Compound & Symmetry & Functional & Remark & Result \\
\hline
Mg2 Se1 Te1 & P3m1 & GGA-PBEsol & - & unit cell volume 118.3 Å³; number of formula units Z 1; volume per atom 29.59 Å³ \\
Ca1 Cd1 P4 Si2 & I-4 & r²SCAN & - & unit cell volume (16 atoms) 350.2 Å³ \\
Mo1 Zn5 & Immm & r²SCAN & - & volume of the conventional unit cell (12 atoms) 171.2 Å³ \\
Sn2ZnSb2 & P3m1 & PET-MAD-S 1.6 (machine-learned potential) & - & cell volume (Z = 1) 146.5 Å³ \\
Cd1 Pd1 Rh1 Zn1 & F-43m & r²SCAN & - & cell volume 241.7 Å³; number of atoms in the cell 16 \\
O4 Ru1 Si1 & Pmma & r²SCAN & - & unit cell volume (12 atoms) 136.0 Å³ \\
Ca1 In2 Ru1 Zr2 & P4/mmm & r²SCAN & - & unit cell volume 131.4 Å³; number of atoms in the cell 6 \\
Nb1 Sn2 Ta1 Y2 & P-4m2 & PET-MAD-S 1.6 (machine-learned potential) & - & conventional cell volume 144.2 Å³; number of atoms in the cell 6 \\
pyrite-type ZnO$_2$ & - & r²SCAN & - & unit-cell volume 115.7 Å³; number of formula units Z 4; volume per atom 9.640 Å³ \\
Ge3 O8 Pb5 & Imm2 & SevenNet-0 (machine-learned potential) & doubtful: it relaxed to a cell whose proportions differ from the given one's by over 8% & unit cell volume (32 atoms) 665.6 Å³ \\
F1 Li1 & Fm-3m & HSE & - & cell volume (Z = 4) 64.53 Å³ \\
Zr2CB & Pmma & BEEF-vdW & - & volume of the conventional unit cell 110.9 Å³; number of formula units Z 2; volume per atom 13.87 Å³ \\
Cr1 Mn1 O6 Y2 & P2$_1$/c & r2SCAN+U & - & volume of the unit cell 222.0 Å³; number of formula units Z 2; volume per atom 11.10 Å³ \\
ordered CdS$_{0.2}$Te$_{0.8}$ & R3m & HSE & - & unit cell volume (hexagonal axes) 997.7 Å³; number of atoms in the cell 30 \\
Ag1 Cu1 Se1 & Cmcm & MACE-MPA-0+D3(BJ) (machine-learned potential) & - & volume of the conventional unit cell (Z = 4) 231.5 Å³; volume per atom 19.29 Å³ \\
Sr2SnS3F2 & Pnma & GGA-PBE & - & unit cell volume (Z = 4) 692.5 Å³ \\
As1 B2 N1 & P-6m2 & rev-vdW-DF2 & - & cell volume V (Z = 1) 54.27 Å³; volume per atom 13.57 Å³ \\
Fe & Fm-3m & MEAM (force field) & - & unit cell volume (4 atoms) 45.40 Å³ \\
Al1 As4 Ga3 & Cc & GFN1-xTB (tight binding) & - & volume of the conventional unit cell 749.0 Å³; number of formula units Z 4 \\
As1 Ba1 I1 Sr1 & R3m & HSE & - & unit cell volume (hexagonal axes) 470.5 Å³; number of atoms in the cell 12; volume per atom 39.20 Å³ \\
Al2 Ga3 Sb5 & C2 & MACE-MPA-0 (machine-learned potential) & - & volume of the unit cell 596.5 Å³; number of formula units Z 2 \\
Cl2 O4 Sr1 & Ccce & vdW-DF-cx & doubtful: it relaxed to a cell whose proportions differ from the given one's by over 8% & unit cell volume (Z = 4) 434.1 Å³ \\
K1 Mg4 Sr1 & F-43m & MS0 & - & volume of the unit cell (24 atoms) 785.8 Å³ \\
B2 Hf2 W1 & P4/mbm & PET-MAD-S 1.6 (machine-learned potential) & - & volume of the conventional unit cell 133.8 Å³; number of formula units Z 2 \\